Simulation summary

Compound  Space group  System  Method  Result
Rh6B2P  C2/m  -  r²SCAN  minimum Rh–B interatomic distance 2.09 Å; minimum Rh–P interatomic distance 2.26 Å
SrPbO2  Pmmn  in the SrSnO2 lattice  r²SCAN  lowest optical phonon frequency at Γ (imaginary shown as negative) 22.96 cm-1; one-third of the trace of the high-frequency dielectric tensor 4.570; direction-averaged n(0) 2.138
TiPt5Al  P4/mmm  -  r²SCAN  absorptive part of the interband relative permittivity at 3 eV 25; absorptive part of the interband relative permittivity at 5 eV 6.4
Eu2YbNbO6  P21/c  -  r²SCAN  4f-projected electron count per Yb site in the occupied bands 13.4; mean energy of the filled ytterbium 4f states measured from the valence band edge -1.20 eV; 4d-projected electron count per Nb site in the occupied bands 2.5; mean energy of the filled niobium 4d states measured from the valence band edge -6.39 eV; 2p-projected electron count per O site in the occupied bands 4.9; mean energy of the filled oxygen 2p states measured from the valence band edge -4.90 eV
Tl2NpBr8  C2/m  -  r2SCAN+rVV10  net magnetization 0.00 μ_B/atom
Sc5AsBi4  Immm  in the Sc5SbBi4 lattice  PBEsol  near-Fermi-level density of states (DOS, window half-width ≈ 0.2 eV) 0.230 states/eV per atom
P2H4I3  C2/c  -  r2SCAN+rVV10  width of the hyperbolic region 2.26 eV; ⟨ε2^inter⟩ (800–2500 nm) 3.1
B2 MnZn  Pm-3m  gap: HSE06, wavelength: 365, period: 100, width: 30, height: 200  r2SCAN, with independent particles  index of refraction of the film at 365 nm 3.49; extinction coefficient k of the film at 365 nm 2.60
digallium pentatelluride (Ga2Te5)  I4/m  -2.4% equibiaxial strain in (001)  PBEsol  lowest optical phonon frequency at Γ (imaginary shown as negative) 58.05 cm-1; average lattice thermal conductivity at 300 K 2.942 W/(m K); κL (⊥ c, 300 K) 2.849 W/(m K); κL,c(300 K) 3.126 W/(m K); directionally averaged lattice thermal conductivity at 300 K without isotope scattering 2.993 W/(m K)
TiBi2FeO6  R3  -  optPBE-vdW  net magnetization 0.40 μ_B/atom
Sc4IrCo2  R-3m  neutral antisite Co on the Ir sublattice, 28-atom simulation cell  PBEsol  near-Fermi-level density of states (DOS, window half-width ≈ 0.4 eV) 0.642 states/eV per atom
Ti5NbRh6  Immm  -  r²SCAN  G 78.0 GPa; Young's modulus E 208 GPa; ν 0.34; crystal density 8.87 g/cc; bulk modulus −V(∂P/∂V) 211 GPa; AU 0.20
NbMnCo  Imma  -  r²SCAN  elastic tensor component C11 284 GPa; elastic tensor component C12 76.8 GPa; elastic tensor component C13 140 GPa; elastic tensor component C22 359 GPa; elastic tensor component C23 99.5 GPa; elastic tensor component C33 337 GPa
MgPd2PtO6  Cmmm  temperature: 600 K  r²SCAN  lattice thermal conductivity (kL) 11 W/(m K); lattice contribution to thermal conductivity in the isotopically pure limit 11 W/(m K); lattice thermal conductivity at a crystallite size of 100 nm 6.9 W/(m K); lattice thermal diffusivity 3.1 mm²/s; isochoric heat capacity per unit volume 3.43 MJ/(m³ K); heat-capacity-weighted relative anharmonic linewidth (% of phonon frequency) 2.7
CaZn2Al2  I4/mmm  -  r²SCAN  G 43 GPa; Young's modulus E 106 GPa
MnRh5Al4  P4/mmm  -  r²SCAN  density of states at the Fermi level 0.16 per eV per atom